Simulation summary

Ga3Ni2 (space group P-3m1, trigonal) | r2SCAN meta-GGA | conventional cell volume (Z = 1): 67.80 Å³
GaZnAsS (space group R3m, rhombohedral) | DFT (PBEsol) | unit cell volume (hexagonal axes): 252.3 Å³ | number of formula units Z: 3
ThCoAl (space group P-62m) | r2SCAN meta-GGA | volume of the unit cell (9 atoms): 169.0 Å³
ordered Zn0.25Cd0.5Hg0.25S (space group P-42m, tetragonal) | WC | unit cell volume (8 atoms): 187.1 Å³
CuSr2 (space group C2/m, monoclinic) | r2SCAN+rVV10 | conventional cell volume (12 atoms): 453.8 Å³
WCoSi (space group Pnma) | r2SCAN meta-GGA | unit cell volume (12 atoms): 148.3 Å³
Ag2CuAu3 (space group P3m1) | PET-MAD-S 1.6 (machine-learned potential) | conventional cell volume (Z = 1): 100.4 Å³
Ga3Mn2Nb3 (space group Immm, orthorhombic) | r2SCAN meta-GGA | conventional cell volume (Z = 2): 252.6 Å³ | volume per atom: 15.79 Å³
InO(OH) (space group Pmn21) | r2SCAN meta-GGA | unit-cell volume: 80.32 Å³ | number of atoms in the cell: 8 | volume per atom: 10.04 Å³
CdBeGeO4 (space group I-4, tetragonal) | HSE06 hybrid DFT | unit cell volume (Z = 2): 169.7 Å³
CdCsBr3 (space group P63/mmc, hexagonal) | LDA+U | unit-cell volume (Z = 2): 311.2 Å³ | volume per atom: 31.12 Å³
SnCdAg2TeS2Se (space group Cm, monoclinic) | r2SCAN meta-GGA | unit cell volume (16 atoms): 440.1 Å³
Ta2Ir5RuSi4 (space group I4/mmm) | r2SCAN meta-GGA | unit-cell volume: 330.5 Å³ | number of formula units Z: 2 | volume per atom: 13.77 Å³
InCo2ZnSe4 (space group P-42m, tetragonal) | r2SCAN meta-GGA | conventional cell volume: 186.7 Å³ | number of atoms in the cell: 8 | volume per atom: 23.34 Å³
VSc2AsO8 (space group Amm2, orthorhombic) | SevenNet-0 (machine-learned potential) | conventional cell volume (Z = 2): 322.6 Å³
PbHfLaKO6 (space group F-43m, cubic) | MACE-MPA-0 (machine-learned potential) | unit cell volume (40 atoms): 588.2 Å³